{"formula": "KLaNbTiO6", "sg": "F-43m", "xc": "PBEsol", "unit-cell volume (40 atoms) [Å³]": 491.6}
{"formula": "Ba2ScTaO6", "sg": "P4/mmm", "xc": "HSE06", "unit-cell volume (10 atoms) [Å³]": 139.7}